DFT results

C7H7NO2S4 (P2_1/c) | PBEsol+D3(BJ) (remark: doubtful) | electron effective mass: 3.65 m_e